First-principles data

* Y2BC2 (I4/mmm): DFT-r2SCAN conventional cell volume (10 atoms) 144.7 Å³, volume per atom 14.47 Å³
* La<sub>6</sub>N<sub>3</sub>SeS<sub>2</sub> (C2/m): DFT-r2SCAN unit cell volume (Z = 2) 534.5 Å³
* TaNbN<sub>2</sub> (Pc): DFT-PBEsol conventional cell volume 85.22 Å³, number of formula units Z 2
* Ga<sub>2</sub>AlAsSb<sub>2</sub> (P3m1): DFT-r2SCAN volume of the unit cell 162.3 Å³, number of atoms in the cell 6
* Al<sub>4</sub>P<sub>3</sub>Sb (Amm2): LC-ωPBE volume of the unit cell 350.1 Å³, number of formula units Z 2
* Zn2SnGeAs4 (I-4): DFT-PBEsol volume of the unit cell 380.0 Å³, number of formula units Z 2
* LaCuP (P6<sub>3</sub>/mmc): DFT-r2SCAN unit cell volume (Z = 2) 120.1 Å³
* Au<sub>3</sub>TaTe<sub>4</sub> (P-43m): PET-OMAD-S (machine-learned potential) volume of the conventional unit cell (8 atoms) 244.4 Å³
* AgZnAl<sub>6</sub> (Amm2): DFT-r2SCAN unit cell volume (16 atoms) 256.6 Å³
* InVO<sub>4</sub>-V: DFT-r2SCAN unit-cell volume 131.8 Å³, number of formula units Z 2
* TaGeSi (Fdd2): r²SCAN+rVV10 volume of the unit cell (24 atoms) 366.6 Å³
* TiV2TaC4 (Pmm2): DFT-PBEsol volume of the conventional unit cell 76.98 Å³, number of atoms in the cell 8, volume per atom 9.622 Å³
* ZnCd<sub>7</sub>S<sub>2</sub>Se<sub>4</sub>Te<sub>2</sub> (Imm2): MACE-MPA-0 (machine-learned potential) unit cell volume 957.7 Å³, number of formula units Z 2
* wurtzite CdTe (P63mc): DFT-PBEsol volume of the unit cell 135.7 Å³, number of formula units Z 2
* CoIn<sub>2</sub>S<sub>4</sub> (I-4): DFT-PBEsol cell volume (14 atoms) 319.4 Å³
* In<sub>6</sub>AsSb<sub>5</sub> (Cm): PET-OMat-S (machine-learned potential) unit cell volume 848.3 Å³, number of atoms in the cell 24
* CsNaLiSb (R3m): DFT-HSE06 unit-cell volume (hexagonal axes, 12 atoms) 461.2 Å³, volume per atom 38.43 Å³
* HfTiGe<sub>2</sub>Si<sub>2</sub> (C2): MACE-MPA-0 (machine-learned potential) cell volume V 192.3 Å³, number of atoms in the cell 12
* YZnIn<sub>5</sub> (P4/mmm): DFT-HSE06 unit cell volume 172.2 Å³, number of atoms in the cell 7
* Cd4SeTe3 (Pmm2): PET-OMat-S+D3(BJ) (machine-learned potential) unit cell volume 264.8 Å³, number of atoms in the cell 8
* Cs2CoO3 (Cmcm): DFT-HSE06 cell volume 544.3 Å³, number of formula units Z 4
* antifluorite K<sub>2</sub>S: CHGNet 0.3.0 (machine-learned potential) volume of the unit cell (12 atoms) 416.5 Å³, volume per atom 34.71 Å³
* In7SnPb (P312): DFT-HSE06 unit cell volume (9 atoms) 245.9 Å³
* Cd<sub>4</sub>Zn<sub>7</sub>CoMo<sub>12</sub>O<sub>48</sub> (P1): r²SCAN+U cell volume V 819.4 Å³, number of atoms in the cell 72